Calculated properties

| crystal | space group | case | functional | substitution energy [eV] |
|---|---|---|---|---|
| AuCoS<sub>2</sub> | P6<sub>3</sub>/mmc, no. 194 | Rh at the Co position (Rh<sub>Co</sub>), 1/8 substitution | PET-OMat-S+D3(BJ) (machine-learned potential) | 0.12 |
| BaLaPd<sub>2</sub>Sb<sub>2</sub> | P-3m1, no. 164 | Pb at the Sb position (Pb<sub>Sb</sub>), 1/8 substitution | PET-OMat-S (machine-learned potential) | 1.34 |